Computed values

DFT (PBEsol) run on orthorhombic BeZn₄Se₄Te (Imm2, no. 44) (remark: without LO-TO splitting) finished: highest phonon wavenumber at q = 0 (without LO–TO splitting) = 487 1/cm
r2SCAN+U run on monoclinic Ag₂CoCl₆ (P2₁/c, no. 14) finished: average volume per atom = 23.7 Å³/atom
hybrid DFT (HSE06) run on trigonal BaLa₂Mn₃O₉ (P3̄c1, no. 165) finished: computed E_g (one spin channel) = 4.58 eV
r2SCAN+rVV10 run on orthorhombic AgGaTeSe (I2₁2₁2₁, no. 24), at 300 K finished: force from third-order IFCs as % of that from second-order IFCs at classical thermal displacements = 23, percentage contribution of four-phonon processes to the scattering of heat-carrying phonons = 31, percentage of κ_lat carried by phonon coherences = 20
hybrid DFT (HSE06) run on tetragonal Rh₃Sn (I4/mmm, no. 139) finished: average volume per atom = 14.9 Å³/atom
r2SCAN+rVV10 run on orthorhombic SrAgPaS₄ (Imma, no. 74) finished: mean Ag Bader volume = 19.5 Å³, mean Sr Bader volume = 18.1 Å³, mean Pa Bader volume = 19.2 Å³, mean S Bader volume = 28.4 Å³
r2SCAN with HSE06 band edges run on rhombohedral Al₂(CN₂)₃ (R3̄c, no. 167), V(N), in equilibrium with the phases into which the crystal would decompose (remark: further charges may be stable) finished: ΔH_f (E_F = E_VBM + E_g/2) = 1.98 eV
DFT (r2SCAN) run on hexagonal LaTh₂Si₆ (P6/mmm, no. 191) finished: bulk modulus = 104 GPa